Computed values

Pb2AgHCl6 (space group P21/c); r2SCAN+rVV10; H–Cl nearest-neighbor distance 1.55 Å; Ag–Cl nearest-neighbor distance 2.62 Å; Pb–Cl nearest-neighbor distance 2.81 Å